First-principles data

Sn₃As₂S₆ in P-3 by r2SCAN+rVV10 -> quadrupole coupling size (S) 21.6 MHz, highest NQR line (S) 11.6 MHz
LiRuF₆ in P312, +2.4% biaxial strain in the (0001) plane by HSE -> volume 12.9 Å³/atom
ferroelectric lithium metatantalate in R3c by r²SCAN -> Frohlich mass (hole) 3.1 m_e, Frohlich mass (electron) 1.4 m_e
InAl₃As₄ in P-43m by GFN1-xTB (tight binding) -> volume 22.6 Å³/atom
LaCo₂Ni₃ in Pmma by r²SCAN -> field gradient Vzz (La) 5.75 ×10²¹ V/m², field gradient's asymmetry (La) 0.12, quadrupole coupling size (La) 28.6 MHz, highest NQR line (La) 6.13 MHz, field gradient Vzz (Co) -4.92 ×10²¹ V/m², field gradient's asymmetry (Co) 0.56
Sc₂Pt₄GaGe in P4/mmm by r²SCAN -> redness a* less yellowness b* -3.4
Bi₂I₄O₁₃ in P2₁2₁2₁ by HSE06, corrected for spin-orbit coupling -> computed least direct gap 4.14 eV
Li4Mn3Fe(BO3)4 in P1 by HSE -> computed band gap 3.88 eV
BaMg₈Ag₄ in I4/mmm by r²SCAN -> mean Bader charge (Ba) 1.00 e, mean Bader charge (Mg) 1.04 e, mean Bader charge (Ag) -2.32 e
Ca₂GaO₃Br in P4/nmm, at 9 GPa by ωB97X -> computed band gap 10.20 eV
Cs₄Np₃Si₄O₁₇ in C2/m by r2SCAN+U -> field gradient Vzz (Si) 2.15 ×10²¹ V/m², field gradient's asymmetry (Si) 0.29
CaB₂C₂ (100) in I4/mcm, 10.7 Å film by HSE -> surface ionization energy 5.47 eV
Hg₃PaSe₂Br₆ in C2/m by r2SCAN+rVV10 -> energy above hull 75 meV/atom, cohesive energy 2.83 eV/atom, density 6.10 g/cm³, formation energy with spin-orbit coupling -0.889 eV/atom
CaMgIn2I6 in Pm by r2SCAN+rVV10 -> mean distance from the In site to its first shell of neighbours 3.615 Å
V₂Mo₂SeTe₇ in P3m1, on the lattice of W2Mo2SeTe7 by LDA -> density of states within about 0.4 eV of the Fermi level 0.493 states/eV per atom, spin polarisation near the Fermi level -4.77 %, largest spin moment on one atom 0.676 μB
Sr2Mn3As2O2 in I4/mmm by r²SCAN -> plasma frequency 1.51 eV, rms Fermi velocity 2.31 ×10⁵ m/s, resistivity times mean free path 66.7 ×10⁻¹⁶ Ω m², lowest plasma frequency 0.21 eV, highest plasma frequency 1.84 eV, resistivity times mean free path along best axis 45.2 ×10⁻¹⁶ Ω m²
YMn₂PN in Cmcm by r²SCAN -> bulk modulus 112 GPa
AuClF₂ in Pnna by r2SCAN+rVV10 -> mean Bader basin volume (Au) 17.6 Å³, mean Bader basin volume (Cl) 22.4 Å³, mean Bader basin volume (F) 14.8 Å³
Ba2YGaTe5 in Cmc21 by r2SCAN+rVV10 -> mean phonon frequency (Ba) 81 cm-1, mean phonon frequency (Y) 129 cm-1, mean phonon frequency (Ga) 148 cm-1, mean phonon frequency (Te) 94 cm-1
Hf₃Ru₃SiP₂ in P-62m by r²SCAN -> mean interband ε2 from 800 to 2500 nm 22
Sc₁₁Pt₄In₉ in Cmmm by r²SCAN -> states at the Fermi level 0.40 per eV per atom
W5MoN6 in P3m1 by PBEsol+DMFT -> largest lasting moment of a d shell in the paramagnet 0.145 μB, largest instantaneous moment of a d shell 1.750 μB, mass enhancement of the quasiparticles 1.022
strontium hydride iodide in P4/nmm by r2SCAN+SOC -> valence spin splitting 0.00 meV, valence spin splitting coefficient α 0.00 eV Å, conduction spin splitting 0.00 meV, conduction spin splitting coefficient α 0.00 eV Å
HfTiSe2Te2 in P2/m, +2% uniaxial strain along [010], other dimensions held by rVV10 -> computed band gap 0.00 eV